First-principles data

At the r²SCAN+U level, O9Ti5 in P1 shows a shear modulus of 85.4 GPa, a Young's modulus of 223 GPa, a Poisson ratio of 0.31, a density of 4.25 g/cm³, a hydrostatic bulk modulus of 190 GPa and a universal anisotropy index of 0.42. Experiment gives O9Ti5 (triclinic, P-1) a density of 4.31 g/cm³ (X-ray density). According to r2SCAN, As2CsCu3K2 in R-3m (at 2 GPa) has a lowest optical phonon at the zone centre (negative if imaginary) of 59.32 cm⁻¹. According to r2SCAN, the (20-1) surface of Sc5SeS5 in C2/m (ending in Sc2S3 over Sc3SeS2) has a work function of 3.35 eV. At the r2SCAN level, α-O8S2Zr shows a gap slope with pressure of 29.9 meV/GPa, a theoretical gap slope with log volume of -2.48 eV and a hydrostatic bulk modulus of 82.8 GPa. At the r2SCAN level, Fe3Nb2Rh in P6_3/mmc shows a states at the Fermi level of 1.01 per eV per atom. At the r2SCAN level, Al16La2Pd9 in Immm shows a permittivity at 633 nm (ε1) of -4.3 and a permittivity at 633 nm (ε2) of 17. At the r²SCAN+U level, Ac2CeCoO6 in P2_1/c shows a volume of 15.1 Å³/atom. According to r²SCAN+U, La3Np2O10 in P-1 has a density of 8.15 g/cm³. At the HSE06 level, C14H17NO3 in P-1 shows a theoretical least direct gap of 3.41 eV and a theoretical band gap with spin-orbit coupling of 3.27 eV. At the r2SCAN level, Ca3MnSc3Se8 in R-3m shows a volume of 23.9 Å³/atom. At the HSE06+SOC level, electron transport in Ag2F6Se in C2/m shows a Seebeck coefficient at 600 K (doping 1e+18 per cm³) of -702 μV/K, a Seebeck coefficient at 600 K (doping 1e+19 per cm³) of -505 μV/K, a Seebeck coefficient at 600 K (doping 1e+20 per cm³) of -314 μV/K and a Seebeck coefficient at 600 K (doping 1e+21 per cm³) of -153 μV/K. According to HISS, Au2Pt in Immm has a lowest optical phonon at the zone centre (negative if imaginary) of 84.34 cm⁻¹. At the r²SCAN+rVV10 level, In2SnSb3 in Cc shows an electrons per atom (filled shells, In 5s) of 1.2, a band centre from the Fermi level (filled shells, In 5s) of -6.57 eV, an electrons per atom (filled shells, In 5p) of 1.8, an electrons per atom (filled shells, Sn 5s) of 1.6, a band centre from the Fermi level (filled shells, Sn 5s) of -7.75 eV and an electrons per atom (filled shells, Sn 5p) of 2.3. At the r2SCAN level, Ca3Pd3Zn2 in Cmcm shows a resistivity times mean free path along worst axis of 33.3 ×10⁻¹⁶ Ω m². At the PBEsol level, Au2F5Pd in C2/m (remark: doubtful: the average over energy may be far from the value at the Fermi level itself, and can even change the other way) shows a density of states within about 0.2 eV of the Fermi level of 0.357 states/eV per atom. At the r²SCAN+U level, Cr2O2(PO4)(P2O7) in P21/c shows a mean Bader basin volume (Cr) of 6.3 Å³, a mean Bader basin volume (P) of 2.8 Å³ and a mean Bader basin volume (O) of 15.2 Å³. According to r²SCAN+rVV10, CuAl(SO4)2Cl·14H2O in P-1 has an elastic constant (C11) of 46.6 GPa, an elastic constant (C12) of 27.7 GPa, an elastic constant (C13) of 22.4 GPa, an elastic constant (C22) of 54.4 GPa, an elastic constant (C23) of 32.4 GPa and an elastic constant (C33) of 42.4 GPa. According to r2SCAN, AgGa2Mg3 in P4/mmm has a theoretical band gap of 0.00 eV. According to r²SCAN+rVV10, P-62m CaAgP(10-10) on Pm-3m BaSnO3(100) has a work of separation of 2.18 J/m², a shortest distance across of 2.30 Å and an interface dipole of -1.25 eV. At the HISS level, a neutral F vacancy in PdAg2F6 in P-31m (27-atom cell) shows a theoretical widest gap near the Fermi level of 2.265 eV, a theoretical gap between filled and empty levels of 2.265 eV, a net spin moment of the cell of 1 μB and a largest spin moment on one atom of 0.636 μB. At the r²SCAN+rVV10 with HSE06 band edges level, a Sb interstitial in AlGa2Sb3 in I-4m2 shows a transition level above valence band (0/-1) of 0.77 eV and a transition level below conduction band (0/-1) of 0.41 eV. According to HSE06, O6OsRa2Sc in Fm-3m has a theoretical least direct gap of 1.95 eV. According to r2SCAN, Co2In4MgZr4 in P2/m has a plasma frequency of 2.46 eV, a rms Fermi velocity of 2.98 ×10⁵ m/s, a resistivity times mean free path of 26.4 ×10⁻¹⁶ Ω m², a lowest plasma frequency of 1.80 eV, a highest plasma frequency of 3.14 eV and a resistivity times mean free path along best axis of 17.7 ×10⁻¹⁶ Ω m². According to PBEsol, a neutral Y monovacancy in GaLa2NY in P4/mmm (30-atom cell) has a density of states within about 0.4 eV of the Fermi level of 0.578 states/eV per atom.